Simulation summary

## RbFeCl3 (space group C2/c)
r2SCAN+U results
electrons per atom (filled shells, Rb 4p): 6.0
band centre from the valence band top (filled shells, Rb 4p): -9.93 eV
electrons per atom (filled shells, Fe 3d): 6.2
band centre from the valence band top (filled shells, Fe 3d): -3.66 eV
electrons per atom (filled shells, Cl 3p): 5.7
band centre from the valence band top (filled shells, Cl 3p): -2.62 eV

## monoclinic CaBiF5 (space group C2/c, monoclinic)
r2SCAN results
electrons per atom (filled shells, Bi 6s): 1.9
band centre from the valence band top (filled shells, Bi 6s): -7.16 eV
electrons per atom (filled shells, Bi 6p): 0.9
band centre from the valence band top (filled shells, Bi 6p): -4.19 eV
electrons per atom (filled shells, F 2p): 5.7
band centre from the valence band top (filled shells, F 2p): -2.76 eV